formula & symmetry & theory & remark & result \\
\hline
AgIn$_{5}$ & P4/mmm & DFT-LDA & - & unit cell volume (6 atoms) 138.0 Å³; volume per atom 23.01 Å³ \\
HfZrMoPd & P4mm & SevenNet-0 (machine-learned potential) & doubtful: it relaxed to a cell whose proportions differ from the given one's by over 8% & volume of the conventional unit cell 74.73 Å³; number of atoms in the cell 4 \\
Li$_{3}$Mg$_{5}$ & Im$\bar{3}$m & DFT (PBE) & - & volume of the conventional unit cell (16 atoms) 336.0 Å³ \\
TiSiO$_{4}$ (titanium orthosilicate) & Cmmm & DFT-LDA & - & unit-cell volume (12 atoms) 106.9 Å³; volume per atom 8.911 Å³ \\
IrRh$_{2}$Zn & I$\bar{4}$m2 & DFT (PBEsol) & - & cell volume 108.2 Å³; number of atoms in the cell 8; volume per atom 13.52 Å³ \\
Ru$_{2}$Pt & P$\bar{6}$2m & DFT-LDA & - & volume of the conventional unit cell (6 atoms) 81.70 Å³ \\
NiHf$_{2}$Te$_{2}$ & R$\bar{3}$m & DFT (PBE) & - & unit-cell volume (hexagonal axes, Z = 3) 375.5 Å³ \\
Sr$_{2}$Ru$_{2}$O$_{7}$ & Ima2 & DFT (r2SCAN) & - & unit-cell volume 572.0 Å³; number of atoms in the cell 44; volume per atom 13.00 Å³ \\
Mg$_{4}$SSe$_{2}$Te & I$\bar{4}$2m & hybrid DFT (HSE06) & - & unit cell volume 430.8 Å³; number of formula units Z 2; volume per atom 26.92 Å³ \\
YNb3O6 & P6322 & DFT (r2SCAN) & - & volume of the conventional unit cell 259.2 Å³; number of formula units Z 2; volume per atom 12.96 Å³ \\
MnVO2F4 & P31 & PBE+U & - & cell volume V (24 atoms) 315.1 Å³; volume per atom 13.13 Å³ \\
Li4BN2Cl & P4/mmm & DFT (PBEsol) & - & unit cell volume 137.0 Å³; number of formula units Z 1; volume per atom 17.12 Å³ \\